Within OFR2, PtRhSb2 (P-3m1) is found to have a volume of the conventional unit cell (4 atoms) of 78.68 Å³.
Hf3TiS8 (R-3m) was studied in r2SCAN+D3(BJ), where its volume of the conventional unit cell (hexagonal axes) equals 791.0 Å³, its number of formula units Z equals 3 and its volume per atom equals 21.97 Å³.
Within DFT-r2SCAN, HfN2Ta (P4/mmm) is found to have a volume of the conventional unit cell (Z = 1) of 44.32 Å³.
Within SevenNet-l3i5 (machine-learned potential), Sc2PtO2 (I4/mmm) is found to have a volume of the conventional unit cell of 144.7 Å³ and a number of formula units Z of 2.